First-principles data

When SrPt(PO4)2 (C2/m) is calculated with r2SCAN, the B_0 is 80 GPa.
We ran r2SCAN+rVV10 on C2H4CdIN5 (No. 14) and found that its V_zz(Cd) is 5.05 ×10²¹ V/m², its cadmium electric field gradient (EFG) asymmetry parameter is 0.91, its V_zz(I) is 38.5 ×10²¹ V/m², its iodine electric field gradient (EFG) asymmetry parameter is 0.12, its absolute value of the nuclear quadrupole coupling constant of iodine is 641 MHz and its highest zero-field quadrupole resonance frequency of the I nuclei is 192 MHz.